First-principles data

PBE0 predicts that LaNi12B6 (Cmc21) has a spin moment of Ni of 0.00 μB.